{"formula": "alpha-LiBi", "xc": "PBE", "cell volume V (2 atoms) [Å³]": 48.50, "volume per atom [Å³]": 24.25}
{"formula": "SnSi₅GeC₅", "sg": "Pm, monoclinic", "xc": "PET-MAD-S 1.6 (machine-learned potential)", "unit cell volume (Z = 1) [Å³]": 151.8}
{"formula": "MgRh₂Al", "sg": "P4/mmm, tetragonal", "xc": "MACE-MPA-0 (machine-learned potential)", "cell volume V [Å³]": 57.57, "number of formula units Z": 1, "volume per atom [Å³]": 14.39}
{"formula": "Tl3Y2BiSe6", "sg": "C2/m", "xc": "r2SCAN+rVV10", "cell volume (Z = 2) [Å³]": 694.1}
{"formula": "Ti₂CoIrGe₂", "sg": "Pmc2₁, orthorhombic", "xc": "PBEsol", "conventional cell volume (Z = 2) [Å³]": 170.3}
{"formula": "FeF3", "sg": "I-4", "xc": "r2SCAN+U", "volume of the unit cell [Å³]": 263.5, "number of atoms in the cell": 16}
{"formula": "Ba-122 (BaFe₂As₂)", "xc": "PBEsol", "volume of the conventional unit cell (10 atoms) [Å³]": 189.7}
{"formula": "Nb3TeBr3Cl4", "sg": "P3m1", "xc": "r2SCAN+rVV10", "volume of the conventional unit cell [Å³]": 283.7, "number of atoms in the cell": 11}